Computed values

formula	space group	system	functional	remark	magnetic moment per atom [Bohr magnetons per atom]
Be32ClSe31	P-43m, #215	-	r²SCAN	-	0.0
Ag16Ga15S24ScTe8	P1, #1	-	r2SCANh	-	0.0
Pu3Ga	Pm-3m	(311) surface, 5.4 Å film	PBEsol+SOC	not the ground state	3.9
Pd3Sc	Fm-3m, #225	-	r2SCAN+rVV10	-	0.0
A15 iron	-	(0 0 1)-oriented surface, film thickness 11.6 Å	r2SCAN+rVV10	-	2.7
BaMn2Sb2	I4/mmm, #139	-	r²SCAN	in its own antiferromagnetic order	0.0
Ge2OSc2Sr2	I4/mmm, #139	-	HSE06	-	0.0
BaEuGeSi3Zn4	Cm, #8	2:2 superlattice	r²SCAN	-	0.7
Au6CrPd2	C2/m, #12	(0 1 0)-oriented surface, film thickness 6.0 Å	HSE06	not the ground state	0.5
MoNbSn2	C2/m, #12	-	r²SCAN	-	0.0
La5O12Pt2	C2/m, #12	-	r²SCAN	-	0.1
AmBr2F	Cm	-	r2SCAN+rVV10	-	0.0
Ag2GaBO4	P1	-	r²SCAN	-	0.0
MoNb15O41	C2, #5	-	r²SCAN	-	0.0
BiO4W	P-1, #2	-	r2SCAN+U	-	0.0
O6RuZr2	I4/mmm, #139	-	r²SCAN	-	0.0